Calculated properties

Compound  Symmetry  Functional  Remark  Result
NaPd$_{2}$Te$_{3}$  P-3m1, No. 164  r2SCAN+rVV10  -  crystal density 6.55 g cm⁻³; energy above the lowest-energy combination of other phases 39 meV atom⁻¹; energy of cohesion 3.43 eV per atom; DOS at E$_{F}$ 0.03 per eV per atom
Sr$_{2}$AuIn$_{7}$  P-4m2, No. 115  DFT-r2SCAN  -  crystal density 7.03 g cm⁻³
a-Sn$_{12}$As$_{23}$Te$_{65}$ (at.%)  -  r2SCAN+rVV10  a learned potential made the glass  mass per unit volume 5.676 g cm⁻³; modulus of elasticity 21.854 GPa; mean coordination number ⟨r⟩ 2.603; average bond length 2.796 Å; energy of formation 0.043 eV per atom
Er$_{3}$Fe$_{4}$Ge$_{4}$  Immm, No. 71  DFT-r2SCAN  -  crystal density 8.89 g cm⁻³